Calculated properties

DFT-r2SCAN run on Zr6PdBi2 intermetallic [P-62m, no. 189] finished: energy above hull (E_hull) = 0.0 meV per atom, cohesive energy = 5.23 eV/atom, DOS at the Fermi level = 0.65 per eV per atom, Sommerfeld constant without mass enhancement = 13.77 mJ/(mol K²), ρ = 8.69 g/cm³, formation energy per atom including spin-orbit coupling = -0.449 eV/atom
DFT-r2SCAN run on SrAuGe [P63/mmc] finished: energy above hull (E_hull) = 12 meV per atom, cohesive energy = 3.77 eV/atom, DOS at the Fermi level = 0.51 per eV per atom, Sommerfeld constant without mass enhancement = 3.57 mJ/(mol K²), ρ = 7.77 g/cm³, formation energy per atom including spin-orbit coupling = -0.759 eV/atom